Computed values

formula; space group; system; experiment; theory; remark; result
Ba8P4SO; C2/m; -; -; SG4; -; calculated band gap 1.02 eV
interface between Mo3Ca and amorphous Al2O3; -; -; -; r2SCAN with HSE06 band edges; "a learned potential made the glass; doubtful"; hole barrier 5.045 eV
Mg4PdGa3; P4/mmm; -; -; r2SCAN meta-GGA; -; "mean Bader charge (Mg) 1.57 e; mean Bader charge (Pd) -1.98 e; mean Bader charge (Ga) -1.43 e"
cubic BaCeO3; -; -; "BaCeO3 (Pnma): optical gap = 3.1 eV (powder, onset of absorption edge, air-annealed, optical transmission); BaCeO3 (perovskite, Pnma): band gap = 3.2 eV"; HSE06 hybrid DFT; -; "calculated least direct gap 4.49 eV; calculated band gap with spin-orbit coupling 3.97 eV; calculated least direct gap with spin-orbit coupling 4.28 eV"
SiP; P-3m1; -; SiP (Cmc21): formation enthalpy = -61.9 kJ/mol (298 K); r2SCAN+D3(BJ); -; formation energy -0.17 eV/atom
Tl2Cu2NpS4; C2/m; -; -; r2SCAN meta-GGA; -; "electrons per atom (filled shells, Tl 6s) 1.9; band centre from the valence band top (filled shells, Tl 6s) -5.12 eV; electrons per atom (filled shells, Tl 6p) 0.9; electrons per atom (filled shells, Cu 3d) 9.7; band centre from the valence band top (filled shells, Cu 3d) -2.29 eV; electrons per atom (filled shells, Np 6d) 2.4"
Sc6Ge2SiSe3; C2/m; -; -; r2SCAN meta-GGA; -; formation energy -1.39 eV/atom
TlAlBr4; P2/c; -; -; r2SCAN shifted to the HSE06 gap + spin-orbit coupling; -; "refractive index at long wavelengths 1.90; electronic permittivity 3.60; refractive index at 589 nm 1.95; birefringence at long wavelengths 0.037; birefringence at 589 nm 0.042; Abbe number 24"
TlAg7(P2O7)4; P1; -; -; HSE06 hybrid DFT; -; calculated band gap 0.17 eV
Y2S3; Pnma; hole-type charge carriers; -; HSE06 + spin-orbit coupling; -; "Seebeck coefficient at 900 K (doping 1e+18 per cm³) 654 μV/K; Seebeck coefficient at 900 K (doping 1e+19 per cm³) 457 μV/K; Seebeck coefficient at 900 K (doping 1e+20 per cm³) 265 μV/K; Seebeck coefficient at 900 K (doping 1e+21 per cm³) 104 μV/K"
CaYRhPd; P4mm; -; -; r2SCAN meta-GGA; -; "interband ε2 (0.5 eV) 120; interband ε2 (0.75 eV) 84; interband ε2 (1 eV) 39; interband ε2 (1.25 eV) 24; interband ε2 (1.5 eV) 17; interband ε2 (2 eV) 9.7"
MgTa2O6; Pbcn; Ce substituting for Mg; -; r2SCAN with HSE06 band edges; -; "transition level above valence band (+2/+1) 3.39 eV; transition level below conduction band (+2/+1) 2.37 eV"
Ni2Se3; R-3; -; -; r2SCAN meta-GGA; -; density of states within about 0.2 eV of the Fermi level 0.575 states/eV per atom
Li2GaVO4; P-1; -; -; r2SCAN+U; -; "electrons per atom (filled shells, Ga 4s) 0.5; band centre from the valence band top (filled shells, Ga 4s) -7.24 eV; electrons per atom (filled shells, Ga 4p) 0.7; band centre from the valence band top (filled shells, Ga 4p) -5.44 eV; electrons per atom (filled shells, V 3d) 3.1; band centre from the valence band top (filled shells, V 3d) -2.25 eV"
RbSrBr3; R-3; -; -; r2SCAN+rVV10; -; "electrons per atom (filled shells, Rb 4p) 6.0; band centre from the valence band top (filled shells, Rb 4p) -8.68 eV; electrons per atom (filled shells, Br 4p) 5.8; band centre from the valence band top (filled shells, Br 4p) -0.62 eV"
Na2PdS2; Cmc21; -; -; r2SCAN meta-GGA; -; "bulk over shear modulus 2.45; longitudinal sound speed 4.31 km/s; transverse sound speed 2.22 km/s; mean sound speed 2.48 km/s; Debye temperature 272 K; minimum lattice thermal conductivity 0.66 W/(m K)"
HfTaMo2; P4/mmm; -; -; r2SCAN meta-GGA; -; formation energy -0.07 eV/atom
ZrPdAl; Pnma; -; -; r2SCAN meta-GGA; -; "resistivity times mean free path along worst axis 29.5 ×10⁻¹⁶ Ω m²; spin polarisation of current -20 %"
CuCo3Ni2S8; R3m; neutral vacant Ni site (6-fold site), 28-atom supercell, referenced to the pure elements; -; r2SCAN+rVV10; doubtful: it includes the strain energy of another functional's geometry; formation energy 3.14 eV
Ba3MgPt2O9; P63/mmc; -; -; r2SCAN meta-GGA; -; "resistivity times mean free path along worst axis 92.4 ×10⁻¹⁶ Ω m²; spin polarisation of current -99 %"
K2PuI4Cl2; C2/m; -; -; r2SCAN+rVV10; -; calculated band gap 0.66 eV
NaLiGeBr4; Imma; -; -; HSE06 hybrid DFT; -; calculated band gap 3.42 eV
Sr2IrAuC; P4/mmm; -; -; MACE-MPA-0 (machine-learned potential); without LO-TO splitting; highest zone-center phonon 652 cm-1
SrCu3Sn4O12; Im-3; -; -; r2SCAN meta-GGA; -; "energy above hull 23 meV/atom; cohesive energy 4.70 eV/atom; density 6.89 g/cm³; formation energy with spin-orbit coupling -1.665 eV/atom"
Mg3(TeO3)2Br2; C2/m; -; -; r2SCAN+rVV10; -; formation energy -1.91 eV/atom
CdTe/CdSTe (Te content 75%) on CdS0.25Te0.75(001); -; -; -; HSE06 + spin-orbit coupling; -; "electron barrier from the first layer into the second -0.296 eV; hole barrier from the first layer into the second 0.213 eV; calculated first layer's gap 1.24 eV; calculated second layer's gap 1.16 eV"
TiTaN; P4/nmm; (0 0 1)-oriented surface; -; r2SCAN meta-GGA; -; work function 2.83 eV
C3H5N5O; P21/c; -; -; r2SCAN+rVV10; -; "energy above hull 77 meV/atom; cohesive energy 4.70 eV/atom; density 1.68 g/cm³"
Y2ScAg; Imm2; -; -; r2SCAN meta-GGA; -; mean Bader charge (Ag) -2.18 e
VW5Mo6; Immm; -; -; r2SCAN meta-GGA; -; "reflectance (450 nm) 56 %; reflectance (550 nm) 55 %; reflectance (633 nm) 57 %; reflectance (650 nm) 58 %"
Ta3C; C2/m; -; -; r2SCAN meta-GGA; -; "density 15.44 g/cm³; energy above competing phases 29 meV/atom; cohesive energy 8.37 eV/atom; states at Fermi level 0.48 per eV per atom"
Ca(VO)2(PO4)2; Fdd2; T = 600 K; -; r2SCAN+U; -; "frequency below which heat is carried (50%) 76 cm-1; frequency below which heat is carried (90%) 819 cm-1"